With HSE06 hybrid DFT, we obtain for Cs4BeGa3Ti3O12(AsO4) (P1) a unit cell volume of 513.5 Å³ and a number of atoms in the cell of 28.
Calculations on BaLa2Co (P-3m1) with DFT (PBEsol) yield a volume of the conventional unit cell (4 atoms) of 137.4 Å³.
With rVV10, we obtain for InPS4 (I-4) a conventional cell volume (Z = 2) of 296.3 Å³.
Calculations on Ba3P2Se8 (P2_1/c) with r2SCAN+rVV10 yield a volume of the conventional unit cell of 1519 Å³ and a number of formula units Z of 4.